fully quasi-harmonic phonons in HSE06 (with r²SCAN's k-mesh correction) predicts that PtZn3 (space group I4/mmm) has a full-QHA orientation-averaged linear expansion coefficient αL at 300 K with the HSE06 hybrid functional of 17.6 10⁻⁶/K.